* Ba(BF<sub>4</sub>)(PF<sub>6</sub>) (No. 189), neutral vacant barium site, 2d (1/3, 2/3, z) with z = 0.5, Ba-rich chemical potentials: r2SCAN energy of formation with atoms fixed at their unrelaxed positions 16.29 eV, change in net magnetic moment 2 μB
* La<sub>2</sub>MnAgAs<sub>2</sub>O<sub>2</sub> (No. 115), neutral vacant oxygen site, 1d position, fractional coordinates 0, 0, 0.5, O-rich chemical potential: r2SCAN energy of formation with atoms fixed at their unrelaxed positions 5.58 eV, change in net magnetic moment 2 μB
* lanthanum yttrium oxide (No. 73), neutral vacant lanthanum site, under lanthanum-rich conditions, 8d position at fractional coordinates 0.25, 0.22, 0: r2SCAN energy of formation with atoms fixed at their unrelaxed positions 14.77 eV, change in net magnetic moment 1 μB
* Sr5(PO4)3F (P63/m), neutral O vacancy, site 6h at 0.54 0.12 0.25, O-rich: r2SCAN energy of formation with atoms fixed at their unrelaxed positions 5.58 eV, change in net magnetic moment 0.0 μB
* Cs<sub>3</sub>In<sub>2</sub>Cl<sub>9</sub> (No. 167), neutral vacant cesium site, in the cesium-rich limit: r2SCAN+rVV10 energy of formation with atoms fixed at their unrelaxed positions 6.63 eV
* YNiGa<sub>4</sub> (No. 63), neutral vacant nickel site, in the nickel-rich limit: r2SCAN energy of formation with atoms fixed at their unrelaxed positions 1.58 eV, change in net magnetic moment 0.0 μB
* ordered W<sub>0.75</sub>Mo<sub>0.25</sub>S<sub>2</sub> (No. 187), neutral vacant molybdenum site, in the molybdenum-rich limit: r2SCAN+rVV10 energy of formation with atoms fixed at their unrelaxed positions 7.49 eV, change in net magnetic moment 0.0 μB
* chalcopyrite silver indium telluride, neutral vacant indium site, in the indium-rich limit: r2SCAN+rVV10 energy of formation with atoms fixed at their unrelaxed positions 3.46 eV
* barium aluminum niobate (No. 225), neutral vacant oxygen site, in the oxygen-rich limit: r2SCAN energy of formation with atoms fixed at their unrelaxed positions 6.92 eV, change in net magnetic moment 0.0 μB
* NiAs-type PtSb, neutral vacant platinum site, in the platinum-rich limit: r2SCAN energy of formation with atoms fixed at their unrelaxed positions 0.93 eV, change in net magnetic moment 0.0 μB
* Ir<sub>2</sub>Si (No. 62), neutral vacant silicon site, in the silicon-rich limit: r2SCAN energy of formation with atoms fixed at their unrelaxed positions 3.18 eV, change in net magnetic moment 0.0 μB
* tau-MnAl (P4/mmm), neutral Al vacancy, Al-rich: r2SCAN energy of formation with atoms fixed at their unrelaxed positions 2.77 eV, change in net magnetic moment 0.0 μB
* Cu<sub>2</sub>Al<sub>3</sub> (No. 164), neutral vacant aluminum site, 2d (1/3, 2/3, z) with z = 0.65, Al-rich chemical potentials: r2SCAN (remark: ends as Cu on Al's site beside a vacancy of Cu) energy of formation with atoms fixed at their unrelaxed positions 1.05 eV, change in net magnetic moment 0.0 μB
* hexagonal Ge2Sb2Te5 (P-3m1), neutral Te vacancy, site 2d at 1/3 2/3 0.41, Te-rich: r2SCAN+rVV10 energy of formation with atoms fixed at their unrelaxed positions 1.81 eV, change in net magnetic moment 0.0 μB
* Cu<sub>2</sub>HfIn (No. 225), neutral vacant copper site, in the copper-rich limit: r2SCAN energy of formation with atoms fixed at their unrelaxed positions 0.52 eV, change in net magnetic moment 0.0 μB
* La<sub>2</sub>CrO<sub>6</sub> (No. 15), neutral vacant lanthanum site, in the lanthanum-rich limit: r2SCAN energy of formation with atoms fixed at their unrelaxed positions 15.35 eV, change in net magnetic moment 1 μB
* Tm<sub>2</sub>Ni<sub>12</sub>P<sub>7</sub> (No. 174), neutral vacant nickel site, 3k position, fractional coordinates 0.54, 0.12, 0.5, Ni-rich chemical potentials: r2SCAN energy of formation with atoms fixed at their unrelaxed positions 0.64 eV, change in net magnetisation with 4f moments omitted 0.0 μB
* Zr3AlC2 MAX phase (P63/mmc), neutral Zr vacancy, site 4f at 1/3 2/3 0.13, Zr-rich: r2SCAN energy of formation with atoms fixed at their unrelaxed positions 6.42 eV
* ordered Mg<sub>0.75</sub>Zn<sub>0.25</sub>Se (No. 215), neutral vacant zinc site, in the zinc-rich limit: r2SCAN+rVV10 energy of formation with atoms fixed at their unrelaxed positions 4.51 eV, change in net magnetic moment 2 μB
* 6R-tantalum diselenide (No. 160), neutral vacant tantalum site, 3a site (0, 0, 0), Ta-rich conditions: r2SCAN+rVV10 energy of formation with atoms fixed at their unrelaxed positions 3.60 eV
* ordered Mg<sub>0.75</sub>Zn<sub>0.25</sub>O (No. 8), neutral vacant oxygen site, 2a site (0.3, 0, 0.3), O-rich conditions: r2SCAN energy of formation with atoms fixed at their unrelaxed positions 5.49 eV, change in net magnetic moment 0.0 μB
* L10 MnGa (No. 123), neutral vacant gallium site, in the gallium-rich limit: r2SCAN energy of formation with atoms fixed at their unrelaxed positions 1.99 eV
* CaCuSeF (No. 129), neutral vacant selenium site, in the selenium-rich limit: r2SCAN energy of formation with atoms fixed at their unrelaxed positions 3.47 eV, change in net magnetic moment 0.0 μB
* InAlN2 (Pmc21), neutral N vacancy, site 2b at 0.5 0.37 0.15, N-rich: r2SCAN energy of formation with atoms fixed at their unrelaxed positions 3.28 eV